At the HSE06 level, the (10-14) surface of Y2(SO4)3 (R-3c) (ending in YO2 over O, from the bulk band edges) shows a surface electron affinity (EA) of 0.73 eV.
At the r2SCAN level, Sc<sub>3</sub>RuPt<sub>2</sub> (P4/mmm) shows an ε″ (interband, 3 eV) of 9.6 and an ε″ (interband, 5 eV) of 14.
According to r2SCAN+rVV10, SrGa<sub>4</sub>Te<sub>7</sub> (Pmn2<sub>1</sub>) has an energy spacing of the two uppermost valence bands of 0.00 eV.
According to HSE06, interstitial Y in A-type Y2O3 (P-3m1) has a (3+/2+) charge transition level above the VBM of 4.45 eV, a (3+/2+) charge transition level below the CBM of 1.30 eV, a (2+/+) charge transition level above the VBM of 4.58 eV, a (2+/+) charge transition level below the CBM of 1.17 eV, a (+/0) charge transition level above the VBM of 5.17 eV and a (+/0) charge transition level below the CBM of 0.58 eV.
At the PET-OMat-S (machine-learned potential) level, Mg3Cd3Se2Te4 (Cm) shows a formation energy per atom of -0.76 eV/atom.
According to r2SCAN+U, Na2NiO2 (Cmc21) (at 600 K) has a lattice thermal conductivity of 4.6 W/mK, a lattice contribution to thermal conductivity in the isotopically pure limit of 4.7 W/mK, a κ<sub>L</sub> at 100 nm grain size of 4.2 W/mK, a lattice thermal diffusivity of 1.4 mm²/s, an isochoric heat capacity per unit volume of 3.37 MJ/(m³ K) and a heat-capacity-weighted mean anharmonic linewidth relative to frequency (%) of 4.8.
At the r2SCAN+rVV10 level, C9H16ClNO5 (P-1) shows a DOS effective mass m<sub>d</sub>* of the conduction band of 4.0 m_e, an effective density of states in the conduction band at 300 K of 2e+20 cm⁻³, a splitting between the lowest and second-lowest conduction bands of 0.10 eV, a hole effective mass m<sub>p</sub>* of 6.5 m_e, a density of states effective mass of holes of 8.7 m_e and an effective density of states for holes at T = 300 K of 6.4e+20 cm⁻³.
At the r2SCAN level, Sc<sub>3</sub>Ru<sub>2</sub>Tl (P4/mmm) (lattice parameters set to Sc<sub>3</sub>Ru<sub>2</sub>Al values) shows a lowest ω<sub>opt</sub>(Γ) (< 0 if imaginary) of 77.09 1/cm.
According to r2SCAN, Ti<sub>2</sub>VGe<sub>2</sub> (P4/mbm) has a B<sub>0</sub> of 139 GPa.
According to r2SCAN, TiNbNiAu (P4mm) has a Fermi-level density of states of 0.50 per eV per atom.
According to r2SCAN+rVV10 with HSE06 band edges, phosphorene/HfS<sub>3</sub> bilayer (remark: this method failed a lab check: barrier for holes) has a valence band offset of HfS<sub>3</sub> with respect to phosphorene of -1.20 eV.
According to r2SCAN + SOC, TaFe<sub>4</sub> (I4/m) has a Fe orbital moment for magnetization along the c axis of 0.059 Bohr magnetons and a μ<sub>orb</sub> of Ta (spins ∥ a) of -0.041 Bohr magnetons.
At the r2SCAN+rVV10 with HSE06 band edges level, Li<sub>Ca</sub> in olivine-type Ca<sub>2</sub>SiSe<sub>4</sub> (Wyckoff 4c, x = 0.23, y = 0.25, z = 0.48) (remark: further charges may be stable) shows a spectral width of the emission at T = 300 K (e⁻ capture, initial q = 0) of 0.44 eV.
According to r2SCAN, Ba<sub>2</sub>TaN<sub>3</sub> (C2/c) (temperature: 300 K) has a median heat-carrier MFP of 18 nm, a thermal-conductivity-weighted median phonon group velocity of 2.0 km s⁻¹ and a median lifetime of the phonons responsible for heat conduction of 9.1 ps.
According to r2SCAN, Y4In2O (P21/m) has a cell volume per atom of 26.4 Å³ per atom.
According to r2SCAN shifted to the HSE06 gap, BaCuAmO<sub>2</sub>(BO<sub>3</sub>) (P4bm) has a refractive index for 589 nm light polarised normal to the c axis of 2.59 and a refractive index at 589 nm for light polarized along c of 2.01.
According to r2SCAN+rVV10 with HSE06 band edges, Co<sub>Mg</sub> in MgCdTeSe (R3m) has a PL band width W(300 K) for hole capture by the -1 state of 0.24 eV.
According to r2SCAN + SOC, conduction electrons in TaRhSi (Pnma) (remark: The undoped crystal's own electrons and holes change the coefficient by 10 μV/K or more up to 10²¹ per cm³ at 300 K, up to 10²¹ at 600 K and up to 10²¹ at 900 K, and the second set's often at heavier doping and lower temperature too. Those values, of which some even have their sign reversed, hang on the overlap, and on giving electrons and holes the same relaxation time. HSE06 gives these bands no gap) has a thermopower at 300 K for a doping level of 1e+18 cm⁻³ of 12 μV K⁻¹, a thermopower at 300 K for a doping level of 1e+19 cm⁻³ of 12 μV K⁻¹, a thermopower at 300 K for a doping level of 1e+20 cm⁻³ of 11 μV K⁻¹ and a thermopower at 300 K for a doping level of 1e+21 cm⁻³ of -10 μV K⁻¹.
According to PBEsol, Nb<sub>2</sub>TiAlC<sub>2</sub> (P6<sub>3</sub>mc) has a lowest ω<sub>opt</sub>(Γ) (< 0 if imaginary) of 66.96 1/cm, a phonon contribution to the basal-plane electrical resistivity at 300 K of 19.46 uOhm cm, a c-axis electron-phonon resistivity at 300 K of 41.99 uOhm cm, a λ of 0.251 and an electronic MFP λ<sub>e</sub> (T = 300 K) of 8.951 nm.
According to r2SCAN, ScMn<sub>2</sub>BC (Cmcm) has an ε″ (interband, 0.5 eV) of 57, an ε″ (interband, 0.75 eV) of 58, an ε″ (interband, 1 eV) of 31, an ε″ (interband, 1.25 eV) of 36, an ε″ (interband, 1.5 eV) of 29 and an ε″ (interband, 2 eV) of 24.
At the r2SCAN level, amorphous Ta87Hf7Ti6 oxide (remark: a learned potential made the glass) shows a zero-frequency dielectric constant of 20.888.
At the r2SCAN + SOC level, free holes in Cu<sub>3</sub>VSe<sub>2</sub>S<sub>2</sub> (Cmm2) (remark: The undoped crystal's own electrons and holes change the coefficient by 10 μV/K or more up to 10¹⁸ per cm³ at 900 K, and the second set's often at heavier doping and lower temperature too. Those values hang on the gap, and on giving electrons and holes the same relaxation time. r2SCAN usually makes a gap too narrow. HSE06 gives these bands a gap of 1.77 eV) shows a (S²σ/τ)_max at T = 300 K of 15 ×10¹⁰ W/(m K² s), a (S²σ/τ)_max at T = 600 K of 40 ×10¹⁰ W/(m K² s) and a (S²σ/τ)_max at T = 900 K of 57 ×10¹⁰ W/(m K² s).
According to PBEsol, MgCd<sub>2</sub>BeTe<sub>4</sub> (I-4) has a net spin moment of 0.00 μB per atom.
According to r2SCAN+rVV10, C16H11BrN2O3 (P-1) has a calculated smallest direct band-gap energy E<sub>g</sub>,dir of 2.05 eV.